First-principles data

Task: estimate the r²SCAN+U result for barium ytterbium nickel oxide (BaYb₂NiO₅) (Immm).
Answer: density 8.66 g/cm^3 and ΔE vs. competing phases 19 meV atom⁻¹

Q: What does r²SCAN+U give for sodium manganese oxide (NaMnO₂) (I4̄2d)?
A: The density is 3.79 g/cm^3 and the ΔE vs. competing phases is 209 meV atom⁻¹.
As measured, NaMnO2 (β, Pmmn) has a density of 4.2 g/cm³.

Task: estimate the DFT-r2SCAN result for strontium titanium tungsten oxide (SrTiWO₆) (F4̄3m).
Answer: density 5.99 g/cm^3, ΔE vs. competing phases 109 meV atom⁻¹ and E_coh per atom 6.43 eV atom⁻¹

Task: estimate the DFT-r2SCAN result for scandium niobium oxide (ScNbO) (P4/nmm).
Answer: density 6.14 g/cm^3, ΔE vs. competing phases 129 meV atom⁻¹, E_coh per atom 6.43 eV atom⁻¹ and DOS at E_F 0.44 per eV per atom

Q: What does r²SCAN+U give for RbFeTi3O8 (Cm)?
A: The density is 4.41 g/cm^3 and the ΔE vs. competing phases is 14 meV atom⁻¹.

Q: What does r²SCAN+rVV10 give for Ta2NbBr6Cl (I4/mmm)?
A: The density is 5.81 g/cm^3 and the E_coh per atom is 4.43 eV atom⁻¹.

Q: What does r²SCAN+rVV10 give for K₃BiBr₃Cl₃ (Pc)?
A: The density is 3.39 g/cm^3, the ΔE vs. competing phases is 21 meV atom⁻¹ and the E_coh per atom is 3.09 eV atom⁻¹.

Task: estimate the r²SCAN+rVV10 result for beryllium aluminum selenide (BeAl₂Se₄) (I4̄).
Answer: density 4.07 g/cm^3, ΔE vs. competing phases -5 meV atom⁻¹ and E_coh per atom 4.16 eV atom⁻¹

Task: estimate the r²SCAN+rVV10 result for 1T-PdSe2 (P-3m1).
Answer: density 7.36 g/cm^3, ΔE vs. competing phases -43 meV atom⁻¹, E_coh per atom 3.61 eV atom⁻¹ and DOS at E_F 0.40 per eV per atom
As measured, PdSe2 (distorted pyrite-type orthorhombic, Pbca) has a density of 6.77 g/cm³.

Task: estimate the DFT-r2SCAN result for intermetallic MgPtSn (P6̄2m).
Answer: density 9.78 g/cm^3, ΔE vs. competing phases 86 meV atom⁻¹, E_coh per atom 4.20 eV atom⁻¹ and DOS at E_F 0.32 per eV per atom

Task: estimate the DFT-r2SCAN result for intermetallic SrAu₂Al₂ (I4/mmm).
Answer: density 8.29 g/cm^3, ΔE vs. competing phases -16 meV atom⁻¹, E_coh per atom 3.85 eV atom⁻¹ and DOS at E_F 0.47 per eV per atom

Task: estimate the DFT-r2SCAN result for ordered Zr₀.₂₅Ti₀.₇₅Ni₃ (P3̄m1).
Answer: density 8.30 g/cm^3, ΔE vs. competing phases 11 meV atom⁻¹, E_coh per atom 5.17 eV atom⁻¹ and DOS at E_F 0.17 per eV per atom

Task: estimate the DFT-r2SCAN result for ordered Sr₀.₅Ca₀.₅O₂H₂ (I4₁/a).
Answer: density 2.88 g/cm^3, ΔE vs. competing phases 115 meV atom⁻¹ and E_coh per atom 4.34 eV atom⁻¹

Q: What does r²SCAN+rVV10 give for CsAsSe2 (P21/c)?
A: The density is 4.20 g/cm^3, the ΔE vs. competing phases is 44 meV atom⁻¹ and the E_coh per atom is 3.03 eV atom⁻¹.

Task: estimate the r²SCAN+rVV10 result for rubidium cadmium gold telluride (Rb₂CdAu₄Te₄) (C222).
Answer: density 7.23 g/cm^3 and E_coh per atom 3.01 eV atom⁻¹

Task: estimate the DFT-r2SCAN result for strontium rhenium oxide (SrRe₂O₈) (P4/nbm).
Answer: density 4.21 g/cm^3, ΔE vs. competing phases 8 meV atom⁻¹ and E_coh per atom 5.79 eV atom⁻¹
When SrRe2O8 (phase not stated) is measured, the density is 4.95 g/cm³.

Q: What does DFT-r2SCAN give for NaPd3Si2 (Imm2)?
A: The density is 6.75 g/cm^3, the E_coh per atom is 4.42 eV atom⁻¹ and the DOS at E_F is 0.20 per eV per atom.
In experiments on it, the density is 6.68 g/cm³ (orthorhombic, directly measured, not X-ray density).

Q: What does DFT-r2SCAN give for Sr₃V₂H₂O₅ (Immm)?
A: The density is 5.04 g/cm^3, the ΔE vs. competing phases is -2 meV atom⁻¹ and the E_coh per atom is 5.21 eV atom⁻¹.

Task: estimate the r²SCAN+U result for calcium nickel oxide (CaNiO₃) (Pnma).
Answer: density 4.73 g/cm^3, ΔE vs. competing phases 99 meV atom⁻¹ and DOS at E_F 0.26 per eV per atom

Q: What does DFT-PBEsol give for intermetallic Ru₃Ir (Pm3̄m)?
A: The density is 15.20 g/cm^3, the average nearest-neighbor distance ⟨d_NN⟩ is 2.674 Å, the lattice parameter along the a axis is 3.782 Å, the average bond length from Ir to its 12 closest atoms is 2.674 Å and the average bond length from Ru to its 12 closest atoms is 2.674 Å.

Q: What does r²SCAN+rVV10 give for Mn2Sc7S10 (C2/m)?
A: The density is 3.58 g/cm^3, the ΔE vs. competing phases is 37 meV atom⁻¹ and the DOS at E_F is 0.37 per eV per atom.

Q: What does DFT-r2SCAN give for lithium strontium antimonide (LiSrSb) (P6₃/mmc)?
A: The density is 4.25 g/cm^3, the ΔE vs. competing phases is 7 meV atom⁻¹ and the E_coh per atom is 3.10 eV atom⁻¹.

Task: estimate the DFT-r2SCAN result for Rb2CaNiH6 (Fm-3m).
Answer: density 3.30 g/cm^3, ΔE vs. competing phases 139 meV atom⁻¹ and E_coh per atom 2.48 eV atom⁻¹

Task: estimate the DFT-r2SCAN result for intermetallic Y₃Fe₈Al (R3m).
Answer: density 6.40 g/cm^3, ΔE vs. competing phases 47 meV atom⁻¹, E_coh per atom 4.49 eV atom⁻¹ and DOS at E_F 0.41 per eV per atom

Task: estimate the DFT-r2SCAN result for intermetallic ScHfOsAl (F4̄3m).
Answer: density 10.35 g/cm^3, E_coh per atom 6.05 eV atom⁻¹ and DOS at E_F 0.099 per eV per atom

Q: What does r²SCAN+rVV10 give for PbSeBr₆ (R3̄)?
A: The density is 5.11 g/cm^3, the ΔE vs. competing phases is 70 meV atom⁻¹ and the E_coh per atom is 2.26 eV atom⁻¹.

Task: estimate the r²SCAN+rVV10 result for NiAs-type MgTe (P6₃/mmc).
Answer: density 4.85 g/cm^3, ΔE vs. competing phases 23 meV atom⁻¹ and E_coh per atom 3.17 eV atom⁻¹
Experiment gives MgTe (phase not stated) a cohesive energy of 571 kJ/mol (heats of formation). Experiment gives MgTe (wurtzite, P63mc) a density of 3.85 g/cm³.

Q: What does DFT-PBE give for intermetallic ThGa (Cmcm)?
A: The density is 9.72 g/cm^3, the ΔE vs. competing phases is -21 meV atom⁻¹, the E_coh per atom is 4.98 eV atom⁻¹ and the DOS at E_F is 0.93 per eV per atom.

Task: estimate the r²SCAN+rVV10 result for Ca₃AsCl₃ (Pm3̄m).
Answer: density 2.68 g/cm^3, ΔE vs. competing phases -26 meV atom⁻¹ and E_coh per atom 4.31 eV atom⁻¹

Task: estimate the DFT-r2SCAN result for ZnPo (F4̄3m).
Answer: density 7.20 g/cm^3, ΔE vs. competing phases -304 meV atom⁻¹ and E_coh per atom 2.14 eV atom⁻¹
In the lab, ZnPo (F-43m) shows a density of 7.2 g/cm³ (sphalerite).

Q: What does DFT-r2SCAN give for intermetallic LuFeGa (Ama2)?
A: The density is 9.80 g/cm^3, the ΔE vs. competing phases is 107 meV atom⁻¹, the E_coh per atom is 4.30 eV atom⁻¹ and the DOS at E_F is 0.67 per eV per atom.

Task: estimate the DFT-r2SCAN result for intermetallic Hf₂MoTc₃ (R3̄m).
Answer: density 12.15 g/cm^3, ΔE vs. competing phases 80 meV atom⁻¹ and DOS at E_F 0.86 per eV per atom